crystal  space group  method  result
In2GaNAs2  P3m1  DFT-HSE06  conventional cell volume 131.5 Å³; number of atoms in the cell 6; volume per atom 21.91 Å³
Bi23RuO37  P1, no. 1  DFT-r2SCAN  unit cell volume (61 atoms) 1031 Å³; volume per atom 16.90 Å³
PdAlO2  R-3m, no. 166  r²SCAN+rVV10  unit cell volume (hexagonal axes, Z = 3) 123.3 Å³
RbNaCa2P2  P4mm, no. 99  DFT-PBEsol  unit-cell volume 179.8 Å³; number of formula units Z 1
Tl2CO3  C2/m  r²SCAN+rVV10  unit-cell volume (24 atoms) 409.7 Å³
MnP-type PdGe  -  DFT-PBEsol  volume of the conventional unit cell (Z = 4) 126.5 Å³
CaSc4Se5  C2/m, no. 12  DFT-r2SCAN  unit cell volume 427.0 Å³; number of atoms in the cell 20; volume per atom 21.35 Å³
LaAg3O4  Pm-3n, no. 223  DFT-HSE06  conventional cell volume 228.7 Å³; number of atoms in the cell 16
Mn2CuGa  F-43m, no. 216  DFT-r2SCAN  volume of the unit cell 216.8 Å³; number of atoms in the cell 16
LaYPd2As2  P-3m1, no. 164  DFT-r2SCAN  cell volume V 127.1 Å³; number of formula units Z 1; volume per atom 21.19 Å³
TiNb3S8  P-3m1, no. 164  r²SCAN+D3(BJ)  cell volume V 230.3 Å³; number of formula units Z 1
SnPb2O4  Pmc2_1, no. 26  DFT-r2SCAN  cell volume 512.7 Å³; number of formula units Z 4